{"compound": "cubic CoNiZnGe (110) surface", "space_group": "F-43m, No. 216", "system": "8.1 Å thick layer", "method": "PBEsol+DMFT", "electronic heat capacity coefficient γ [mJ/(mol K²)]": 8.956}
{"compound": "Ta4ZnB", "space_group": "P4/mcc", "method": "r2SCAN, quasi-harmonic to first order, at constant pressure, with the electrons' part, if any", "heat capacity at constant pressure at 300 K by r2SCAN [J/(mol K)]": 138.0}
{"compound": "orthorhombic LiEr3Hg2", "space_group": "Cmmm, No. 65", "method": "r2SCAN", "remark": "4f levels left out", "energy above hull [meV/atom]": 53, "states at Fermi level [per eV per atom]": 0.93, "unenhanced Sommerfeld coefficient [mJ/(mol K²)]": 13.14, "density [g/cm³]": 10.37, "formation energy with spin-orbit coupling [eV/atom]": -0.419}
{"compound": "rhombohedral MgZrO3", "space_group": "R3c, No. 161", "method": "first-order quasi-harmonic phonons in HSE06 (with r2SCAN's k-mesh correction)", "thermal pressure coefficient at 300 K by HSE06 [MPa/K]": 3.83, "Reuss bulk modulus at 300 K by HSE06 [GPa]": 158.4, "heat capacity at constant pressure at 300 K by HSE06 [J/(mol K)]": 96.5, "thermal expansion along a at 300 K by HSE06 [10⁻⁶/K]": 7.4, "thermal expansion along b at 300 K by HSE06 [10⁻⁶/K]": 7.4, "thermal expansion along c at 300 K by HSE06 [10⁻⁶/K]": 9.2}
{"compound": "tetragonal MgPd4Zn3", "space_group": "P4/mmm, No. 123", "method": "r2SCAN", "energy above hull [meV/atom]": 0.0, "cohesive energy [eV/atom]": 3.45, "states at Fermi level [per eV per atom]": 0.23, "unenhanced Sommerfeld coefficient [mJ/(mol K²)]": 4.32, "density [g/cm³]": 9.38}
{"compound": "orthorhombic Pr3Ru2Ge2", "space_group": "Pbcm, No. 57", "method": "r2SCAN", "energy above hull [meV/atom]": 11, "states at Fermi level [per eV per atom]": 0.36, "unenhanced Sommerfeld coefficient [mJ/(mol K²)]": 5.88, "density [g/cm³]": 8.07}
{"compound": "BaRuIrSi2", "space_group": "I-4m2", "method": "r2SCAN", "energy above hull [meV/atom]": 19, "cohesive energy [eV/atom]": 5.78, "states at Fermi level [per eV per atom]": 0.33, "unenhanced Sommerfeld coefficient [mJ/(mol K²)]": 3.95, "density [g/cm³]": 7.94, "formation energy with spin-orbit coupling [eV/atom]": -0.809}
{"compound": "tetragonal Ti2Si", "space_group": "I4/mcm, No. 140", "method": "PBEsol+DMFT", "electronic heat capacity coefficient γ [mJ/(mol K²)]": 4.098}